DFT results

Compound  Symmetry  Theory  Result
TiTa  #129  r2SCAN  unscreened plasma energy of free electrons 4.98 eV; lowest plasmon 9.81 eV; plasmonic quality −ε1/ε2 at 633 nm 0.47; sunlight absorbed by an opaque piece 37 %; daylight through a 10 nm film 38 %; mean interband ε2 from 800 to 2500 nm 45
NbIr  P21/m  r2SCAN  unscreened plasma energy of free electrons 5.62 eV; least unscreened plasma energy over polarisations 4.05 eV; lowest plasmon 13.53 eV; sunlight absorbed by an opaque piece 40 %; daylight through a 10 nm film 17 %; width of hyperbolic range 0.00 eV
MgRh₃B  #221  r2SCAN  unscreened plasma energy of free electrons 4.52 eV; lowest plasmon 12.13 eV; sunlight absorbed by an opaque piece 41 %; daylight through a 10 nm film 15 %; mean interband ε2 from 800 to 2500 nm 25
Sc3ZnGa3Ge2  P-62m  r2SCAN  unscreened plasma energy of free electrons 3.05 eV; least unscreened plasma energy over polarisations 2.95 eV; lowest plasmon 15.24 eV; sunlight absorbed by an opaque piece 42 %; daylight through a 10 nm film 17 %; width of hyperbolic range 0.00 eV
Ba₄Cu₃In  #25  r2SCAN  unscreened plasma energy of free electrons 2.50 eV; least unscreened plasma energy over polarisations 1.59 eV; lowest plasmon 8.07 eV; plasmonic quality −ε1/ε2 at 633 nm 0.45; sunlight absorbed by an opaque piece 45 %; daylight through a 10 nm film 43 %
BaFeAsO  #129  r2SCAN  unscreened plasma energy of free electrons 1.80 eV; least unscreened plasma energy over polarisations 0.15 eV; lowest plasmon 10.95 eV; sunlight absorbed by an opaque piece 71 %; daylight through a 10 nm film 67 %; width of hyperbolic range 0.18 eV
Ca₂Ni₄ZnGe₃  #115  r2SCAN  unscreened plasma energy of free electrons 4.63 eV; least unscreened plasma energy over polarisations 3.92 eV; lowest plasmon 14.54 eV; plasmonic quality −ε1/ε2 at 633 nm 0.61; sunlight absorbed by an opaque piece 36 %; daylight through a 10 nm film 35 %
CuMg₂GeSe₄  #121  r2SCAN+rVV10  unscreened plasma energy of free electrons 2.06 eV; least unscreened plasma energy over polarisations 0.91 eV; lowest plasmon 0.76 eV; interband onset 0.99 eV; width of clear window above plasmon 0.23 eV; sunlight absorbed by an opaque piece 76 %
CaYAg₂  #123  r2SCAN  unscreened plasma energy of free electrons 5.10 eV; least unscreened plasma energy over polarisations 4.79 eV; lowest plasmon 10.35 eV; plasmonic quality −ε1/ε2 at 633 nm 0.64; sunlight absorbed by an opaque piece 35 %; daylight through a 10 nm film 51 %
Mg₁₂RuIn₆  #148  r2SCAN  unscreened plasma energy of free electrons 3.64 eV; lowest plasmon 11.97 eV; plasmonic quality −ε1/ε2 at 633 nm 0.68; sunlight absorbed by an opaque piece 25 %; daylight through a 10 nm film 14 %; width of hyperbolic range 0.00 eV
Zr₅CoRu₄  #123  r2SCAN  unscreened plasma energy of free electrons 4.13 eV; least unscreened plasma energy over polarisations 3.52 eV; lowest plasmon 12.68 eV; sunlight absorbed by an opaque piece 45 %; daylight through a 10 nm film 22 %; width of hyperbolic range 0.00 eV
MnAgZn2  P4/mmm  r2SCAN  unscreened plasma energy of free electrons 5.92 eV; lowest plasmon 11.64 eV; plasmonic quality −ε1/ε2 at 633 nm 0.96; sunlight absorbed by an opaque piece 29 %; daylight through a 10 nm film 33 %; width of hyperbolic range 0.00 eV